{"compound": "Sc2ZnAl", "space_group": "P4/mmm", "method": "SG4", "conventional cell volume [Å³]": 74.07, "number of formula units Z": 1, "volume per atom [Å³]": 18.52}
{"compound": "Hf6AlAs2", "space_group": "P-62m", "method": "DFT-r2SCAN", "conventional cell volume (9 atoms) [Å³]": 175.1}
{"compound": "ZrVSi", "space_group": "P-62m, #189", "method": "DFT-r2SCAN", "conventional cell volume (9 atoms) [Å³]": 149.7, "volume per atom [Å³]": 16.63}
{"compound": "ZrWN2", "space_group": "P-6, #174", "method": "DFT-r2SCAN", "conventional cell volume (Z = 3) [Å³]": 141.2, "volume per atom [Å³]": 11.76}
{"compound": "SrNi", "space_group": "Cmcm, #63", "method": "DFT-r2SCAN", "conventional cell volume [Å³]": 206.5, "number of atoms in the cell": 8}
{"compound": "Nd4N2S3", "space_group": "C2/m, #12", "method": "DFT-r2SCAN", "conventional cell volume [Å³]": 431.1, "number of atoms in the cell": 18}
{"compound": "LuMn4Al8", "space_group": "I4/mmm", "method": "DFT-PBE", "conventional cell volume [Å³]": 373.5, "number of atoms in the cell": 26}
{"compound": "In3BiSb4O12", "space_group": "P1, #1", "method": "DFT-PBEsol", "conventional cell volume [Å³]": 360.1, "number of formula units Z": 1}
{"compound": "CuSnSb2", "space_group": "Cmmm, #65", "method": "PET-MAD-S 1.6 (machine-learned potential)", "conventional cell volume (Z = 2) [Å³]": 192.5, "volume per atom [Å³]": 24.07}
{"compound": "Ba2LaPt3Sn3", "space_group": "R32", "method": "HSEsol", "conventional cell volume (hexagonal axes, Z = 3) [Å³]": 724.2, "volume per atom [Å³]": 26.82}
{"compound": "I3Cl", "space_group": "P-1, #2", "method": "r2SCAN+D4", "conventional cell volume [Å³]": 319.9, "number of atoms in the cell": 8}
{"compound": "NpAs", "space_group": "Fm-3m, #225", "method": "DFT-PBE", "conventional cell volume [Å³]": 198.3, "number of atoms in the cell": 8}
{"compound": "Nd3Cu2Sc(SO4)4(TeO3)4", "space_group": "P1", "method": "r2SCAN+U", "conventional cell volume [Å³]": 577.9, "number of formula units Z": 1}
{"compound": "Nb3Ru6In2Ga", "space_group": "Immm, #71", "method": "PET-OMAD-S (machine-learned potential)", "conventional cell volume [Å³]": 365.4, "number of atoms in the cell": 24}
{"compound": "Ba2Au5In3", "space_group": "P-4m2, #115", "method": "DFT-r2SCAN", "conventional cell volume (Z = 1) [Å³]": 261.7}
{"compound": "Ca2MnAs2", "space_group": "P42/mcm, #132", "method": "DFT-r2SCAN", "conventional cell volume [Å³]": 238.8, "number of atoms in the cell": 10}